DFT results

BaTiSi3O9 (11-20) grown on Ta3N5 (110); r²SCAN+rVV10; shortest distance across: 1.74 Å
Cmm2 V2MoO8(010) on P-4m2 InGaP2(100) [zincblende (110)]; r²SCAN+rVV10; shortest distance across: 1.64 Å
ZrB2 (10-11) grown on tetragonal GeO2 (110); r²SCAN+rVV10; shortest distance across: 1.48 Å; interface dipole: -2.29 eV
Ag2F (01-11) grown on cubic HfO2 (111); r²SCAN+rVV10; shortest distance across: 2.05 Å; interface dipole: -0.48 eV
R-3m PtTe(0001) on F-43m GaAs(111)B; r²SCAN+rVV10; shortest distance across: 2.67 Å; interface dipole: -0.0530 eV
ZrSi (111) grown on hexagonal BN (0001); r²SCAN+rVV10; shortest distance across: 3.42 Å; interface dipole: 0.53 eV
Pd3S (001) grown on Ca2Ga2O5 (010); r²SCAN+rVV10; shortest distance across: 2.10 Å
Dy (0001) grown on RbErS2 (10-14); r²SCAN+rVV10; shortest distance across: 2.70 Å; interface dipole: 1.13 eV
cubic TaN (100) grown on AlInAs2 (100) [zincblende (110)]; r²SCAN+rVV10; shortest distance across: 1.92 Å; interface dipole: -1.91 eV
Hf3Te2 (001) grown on 4H SiC (11-20); r²SCAN+rVV10; shortest distance across: 2.82 Å; interface dipole: -1.32 eV
Sb2Te (0001) grown on MgAl2Se4 (0001); r²SCAN+rVV10; shortest distance across: 3.72 Å; interface dipole: 0.09 eV
Al (110) grown on MgTa2O6 (101); r²SCAN+rVV10; shortest distance across: 1.78 Å; interface dipole: 0.26 eV